Q: What does r2SCAN give for Y2PdZn in P2_1/m?
A: The ratio of absorption cross-section to particle volume for a small sphere suspended in water at wavelengths of 400 to 700 nm is 29 μm²/μm³ and the ratio of absorption cross-section to particle volume for a small sphere suspended in water at wavelengths of 700 to 1350 nm is 5.2 μm²/μm³.

Q: What does r2SCAN+rVV10 give for C11H17Br2InN4OS in P-1?
A: The average partial charge on bromine by Bader partitioning is -0.62 e.

Task: estimate the r2SCAN, of the electrons alone, at long wavelengths result for Ca2Hf7O16 in R-3.
Answer: n_max − n_min 0.016 and optical index n 2.057

Q: What does HSE06 give for BaHfP2 in R-3m?
A: The DOS near EF (about ±0.2 eV) is 0.086 states/eV per atom.

Q: What does r2SCAN give for magnesium hexafluorosilicate (MgSiF6) in Fm-3m?
A: The heat of formation is -3.60 eV per atom.

Task: estimate the r2SCAN result for GdRh3 in P6_3/mmc.
Answer: incompressibility 177 GPa

Q: What does r2SCAN give for Ag4Au5Zn in P4/mmm?
A: The L* is 92, the CIE 1976 a* coordinate is 0.00, the b* value is 21 and the chroma (C*ab) is 21.

Q: What does r2SCAN+rVV10 give for a film of tetragonal BaTiO3(100) on PbS(110)?
A: The separation work is 0.89 J/m2, the d_min (film–substrate) is 2.49 Å and the interface dipole barrier is 0.30 eV.

Q: What does r2SCAN+rVV10 shifted to the HSE06 gap give for BaBiS2F in P4/nmm?
A: The calculated absorption onset energy minus bandgap is 0.01 eV, the direct absorption onset at α = 10 μm⁻¹ is 1.81 eV and the ideal PCE at 0.5 μm absorber thickness (direct transitions only) is 33.1 %.

Q: What does r2SCAN give for SrBiCuS3 in P2_1/m?
A: The electron Fröhlich parameter αe is 1.87, the electron-polaron binding energy Eb is 57 meV, the Fröhlich polaron coupling constant for holes is 3.86, the binding energy E_pol of a hole polaron is 121 meV and the effective LO phonon energy ħω_LO is 29 meV.

Task: estimate the rVV10 result for Sc2AsPSe8 in P1.
Answer: lowest ω_opt(Γ) (< 0 if imaginary) 37.17 cm^-1

Q: What does r2SCAN give for a statistically disordered mixed crystal of Cu1.25P0.75O in Pn-3m (remark: The cell didn't keep the structure that is given, since its atoms moved up to 3.6 Å from their sites and it was strained by 7%, so its values are those of a distorted form)?
A: The ⟨Cu–O⟩ bond length is 2.41 Å and the ⟨P–O⟩ bond length is 2.62 Å.

Q: What does r2SCAN+rVV10 with HSE06 band edges give for the Vac_N defect in C11H10Cu2I2N2S in P-1 (2i site at (0.13, 0.42, 0.38)) (remark: further charges may be stable)?
A: The N_unpaired (q = 0) is 1 and the N_unpaired (q = -1) is 0.00.

Q: What does r2SCAN+SOC give for electron transport in Cs2SiS3 in C2/m?
A: The Seebeck coefficient S at T = 600 K and doping concentration 1e+18 cm⁻³ is -645 μV/K, the Seebeck coefficient S at T = 600 K and doping concentration 1e+19 cm⁻³ is -447 μV/K, the Seebeck coefficient S at T = 600 K and doping concentration 1e+20 cm⁻³ is -251 μV/K and the Seebeck coefficient S at T = 600 K and doping concentration 1e+21 cm⁻³ is -71 μV/K.

Q: What does r2SCAN+rVV10 give for La4Bi2Sb in I-42d?
A: The principal component of the electric field gradient at the lanthanum site is -3.64 ×10²¹ V/m², the lanthanum electric field gradient (EFG) asymmetry parameter is 0.40, the magnitude of e²qQ/h at the La site is 18.1 MHz, the highest La NQR frequency is 3.82 MHz, the principal component of the electric field gradient at the bismuth site is 15.0 ×10²¹ V/m² and the bismuth electric field gradient (EFG) asymmetry parameter is 0.27.

Task: estimate the r2SCAN+U result for TlFeO2 in P21.
Answer: largest local moment 3.69 μ_B, saturation magnetization 0.00 T and ferromagnetic stabilization energy relative to the lowest competing magnetic order -282 meV per magnetic atom